Calculated properties

Within r2SCAN, Co5AgS8 (#216) (at T = 300 K) is found to have a median mean free path Λ of thermal energy carriers of 170 nm, a median v_g (heat carriers) of 2.9 km s⁻¹ and a median τ_ph (heat carriers) of 52 ps. AgGaSiSe4 (I-4) (at 600 K) was studied in r2SCAN+rVV10, where its median mean free path Λ of thermal energy carriers equals 23 nm, its median v_g (heat carriers) equals 1.8 km s⁻¹ and its median τ_ph (heat carriers) equals 12 ps. Within r2SCAN+rVV10, GaNaTe2 (#140) (at T = 300 K) is found to have a median mean free path Λ of thermal energy carriers of 6.4 nm, a median v_g (heat carriers) of 1.6 km s⁻¹ and a median τ_ph (heat carriers) of 4.0 ps. Within r2SCAN, SmOCl (P4/nmm) (at 600 K) is found to have a median mean free path Λ of thermal energy carriers of 4.3 nm, a median v_g (heat carriers) of 2.6 km s⁻¹ and a median τ_ph (heat carriers) of 2.0 ps.